compound & space group & functional & remark & result \\
\hline
monoclinic LuO$_4$Y & Cm & r²SCAN & signs depend on the cell's orientation & piezoelectric matrix element d$_{31}$ (strain-charge form) -1.7 pC/N; piezoelectric matrix element d$_{32}$ (strain-charge form) 1.1 pC/N; piezoelectric matrix element d$_{33}$ (strain-charge form) 0.4 pC/N; piezoelectric matrix element d$_{35}$ (strain-charge form) -1.0 pC/N \\
rhombohedral Co$_3$CuMg$_2$O$_8$ & R3m & r²SCAN+U and HSE06 & signs depend on the cell's orientation & piezoelectric matrix element d$_{15}$ (strain-charge form) -1.5 pC/N; piezoelectric matrix element d$_{22}$ (strain-charge form) -0.6 pC/N; piezoelectric matrix element d$_{31}$ (strain-charge form) -0.4 pC/N; piezoelectric matrix element d$_{33}$ (strain-charge form) 1.8 pC/N \\